DFT results

According to r2SCAN, Ag6CuF12 in R-3 has an elastic constant (C11) of 80.5 GPa, an elastic constant (C12) of 52.8 GPa, an elastic constant (C13) of 66.3 GPa, an elastic constant (C33) of 128 GPa, an elastic constant (C44) of 14.4 GPa and an elastic constant (C14) of -0.3 GPa.
At the r2SCAN level, ordered Hf0.5Zr1.5N in P-3m1 shows an elastic constant (C11) of 330 GPa, an elastic constant (C12) of 60.9 GPa, an elastic constant (C13) of 89.2 GPa, an elastic constant (C33) of 327 GPa, an elastic constant (C44) of 51.1 GPa and an elastic constant (C14) of 35.9 GPa.